DFT results

SrCo12B6 in R-3m by DFT (r2SCAN) → total magnetic moment per atom 0.54 μB per atom